First-principles data

Within r2SCAN+U, LiCo3O5 (Cmcm) is found to have a net magnetic moment of 0.00 μB per formula unit.
Within r2SCAN, TcC (technetium carbide) (P-6m2) is found to have a net magnetic moment of 0.00 μB per formula unit.
Mn2Co3NiSi3 (P63/mcm) was studied in r2SCAN, where its net magnetic moment equals 0.00 μB per formula unit.
Within r2SCAN, MgBe2P2 (P-3m1) is found to have a net magnetic moment of 0.00 μB per formula unit.